{"compound": "TaNb2Co9", "space_group": "R-3m", "method": "MACE-MPA-0 (machine-learned potential)", "unit cell volume (hexagonal axes, Z = 3) [Å³]": 439.3}
{"compound": "VNbK6Se8", "space_group": "R3", "method": "r2SCAN", "unit cell volume (hexagonal axes, Z = 3) [Å³]": 1536, "volume per atom [Å³]": 31.99}
{"compound": "Be3Si2B2O10", "space_group": "Pbcn", "method": "r2SCAN", "unit-cell volume [Å³]": 618.1, "number of atoms in the cell": 68, "volume per atom [Å³]": 9.090}
{"compound": "Hg5SeTe4", "space_group": "Imm2", "method": "PET-OMat-S (machine-learned potential)", "unit-cell volume [Å³]": 713.4, "number of formula units Z": 2}
{"compound": "Bi3Pd3Li4", "space_group": "I-4m2", "method": "r2SCAN", "unit-cell volume [Å³]": 392.2, "number of formula units Z": 2, "volume per atom [Å³]": 19.61}
{"compound": "FeGdNaH6", "space_group": "F-43m", "method": "r2SCAN", "cell volume V [Å³]": 320.4, "number of atoms in the cell": 36}
{"compound": "Bi2O2Te", "space_group": "I4/mmm", "method": "LDA", "unit cell volume [Å³]": 194.5, "number of formula units Z": 2}
{"compound": "MnSrGe", "space_group": "P4/nmm", "method": "PBEsol", "cell volume [Å³]": 142.5, "number of atoms in the cell": 6}
{"compound": "Mn4Mg4Si3Ge", "space_group": "I4mm", "method": "TM", "remark": "not the ground state; doubtful: the cell isn't fully relaxed", "unit cell volume [Å³]": 366.2, "number of formula units Z": 2}
{"compound": "Ag2Ba2S2Se", "space_group": "C2/m", "method": "PET-OMat-S+D3(BJ) (machine-learned potential)", "unit cell volume (Z = 2) [Å³]": 391.9}
{"compound": "TaNaCs2S4", "space_group": "Fddd", "method": "MACE-MPA-0 (machine-learned potential)", "unit-cell volume [Å³]": 2375, "number of formula units Z": 8}
{"compound": "Bi3Yb4", "space_group": "I-43d", "method": "r2SCAN+rVV10", "cell volume V (Z = 4) [Å³]": 838.3}